Computed values

The Mössbauer hyperfine parameters of 119Sn in β-tin(II) tetraborate was studied in DFT-r2SCAN, where its isomer shift against CaSnO3 or SnO2 (Sn) equals 4.25 mm/s, its quadrupole splitting (Sn) equals 0.98 mm/s, its field gradient Vzz (Sn) equals -11.7 ×10²¹ V/m² and its field gradient's asymmetry (Sn) equals 0.30. Sr$_{2}$ZnBiSb (space group P2$_{1}$/m) was studied in r²SCAN+rVV10, where its colour CIELAB (L*) equals 71, its colour CIELAB (a*) equals -4, its colour CIELAB (b*) equals -2 and its colour CIELAB (C*) equals 4. Within DFT-r2SCAN, LiInSSe (space group I2$_{1}$2$_{1}$2$_{1}$) (ε = +3% along [100], all other strain components zero) is found to have a mean distance to the nearest neighbour of 2.516 Å, a shortest distance from Se to its first shell of neighbours of 2.587 Å and a longest distance from Se to its first shell of neighbours of 2.594 Å. the GeTe(111) (Fm$\bar{3}$m)/WS$_{2}$(0001) (P6$_{3}$/mmc) interface was studied in r²SCAN+rVV10, where its work of separation equals 0.30 J/m², its shortest distance across equals 3.00 Å and its interface dipole equals 0.00 eV.